{"formula": "ordered Sn0.5Ge0.25Si0.25", "sg": "P-4m2", "case": "-1.5% biaxial strain in the (001) plane", "xc": "PBEsol on HSE06 bands + SOC", "one-third of the trace of the electron mobility tensor at 300 K [cm²/(V s)]": 12560, "average electron mobility μe parallel to the strain plane at 300 K [cm²/(V s)]": 11620, "μe,⊥(300 K) along the strain-plane normal [cm²/(V s)]": 14440, "direction-averaged hole drift mobility at 300 K [cm²/(V s)]": 4734, "mean mobility of holes parallel to the strained plane at 300 K [cm²/(V s)]": 5516, "300 K hole mobility in the direction normal to the strained plane [cm²/(V s)]": 3169}
{"formula": "AlB3N4", "sg": "P-4m2", "xc": "PBEsol on HSE06 bands + SOC", "one-third of the trace of the electron mobility tensor at 300 K [cm²/(V s)]": 401.9, "300 K electron mobility parallel to the basal plane [cm²/(V s)]": 318.1, "c-axis component of the electron mobility tensor at 300 K [cm²/(V s)]": 569.4, "average electron mobility μe parallel to the strain plane at 300 K [cm²/(V s)]": 318.1, "μe,⊥(300 K) along the strain-plane normal [cm²/(V s)]": 569.4, "direction-averaged hole drift mobility at 300 K [cm²/(V s)]": 58.94}